{"compound": "monoclinic PbZrO4", "space_group": "P2/c", "system": "temperature: 300", "method": "r2SCAN meta-GGA", "largest principal value of the lattice thermal conductivity tensor at 300 K calculated with the r²SCAN functional [W m⁻¹ K⁻¹]": 10.06, "isotopically pure average lattice thermal conductivity at 300 K (r2SCAN, BTE) [W m⁻¹ K⁻¹]": 8.74, "four-phonon scattering fraction for heat-carrying modes at 300 K from the Boltzmann transport equation with r2SCAN [%]": 3.3, "phonon mean free path at which the normalized cumulative κ_L reaches 0.5 (BTE with r2SCAN, T = 300 K) [nm]": 43.8, "lattice contribution to the thermal conductivity along a at 300 K (Boltzmann transport, r2SCAN functional) [W m⁻¹ K⁻¹]": 9.42, "κ_lat,b (300 K, BTE, r2SCAN) [W m⁻¹ K⁻¹]": 6.74}